Calculated properties

Compound	Space group	System	Functional	Result
Cs<sub>2</sub>NbBr<sub>4</sub>I<sub>2</sub>	#139	-	PBEsol+DMFT	largest lasting magnetic moment of any d shell in the paramagnetic regime 0.964 μB; max. d-shell μ<sub>inst</sub> 1.690 μB
La<sub>2</sub>Rh	#166	-	DFT (LDA)	theoretical bandgap 0.00 eV
BaPr<sub>2</sub>CoS<sub>5</sub>	#140	-	DFT-r2SCAN	ω<sub>max</sub> 399 1/cm; frequency of the highest longitudinal optical (LO) mode at the Γ point 395 1/cm; average phonon frequency 171 1/cm; Debye temperature from the first moment of the phonon density of states 328 K; widest phononic band gap 69 1/cm; zero-point energy (ZPE) 31.8 meV/atom
SnGe<sub>2</sub>SeTe<sub>2</sub>	#8	-	DFT-PBEsol	volume per atom 26.3 Å^3/atom
K2NpZr2S6	C2/m	237Np Mössbauer spectrum	r2SCAN+rVV10	Np isomer shift δ (vs. NpAl<sub>2</sub>) 13 mm/s
K<sub>2</sub>SbF<sub>6</sub>	#136	-	DFT-r2SCAN	electron density-of-states effective mass 4.6 m₀; N<sub>c</sub> at 300 K 2.5e+20 cm⁻³; separation between the lowest conduction band and the next one of the same spin 0.00 eV; hole mass 8.7 m₀; hole DOS effective mass 9.7 m₀; valence-band effective DOS at 300 K 7.6e+20 cm⁻³
C<sub>16</sub>H<sub>12</sub>MnN<sub>8</sub>	#15	-	r2SCAN+rVV10	effective mass of electrons 7.70 m₀
La<sub>5</sub>RhS<sub>4</sub>	#139	-	r2SCAN+rVV10	V<sub>zz</sub> at the Rh nucleus 8.56 ×10²¹ V/m²; η<sub>Q</sub>(Rh) 0.00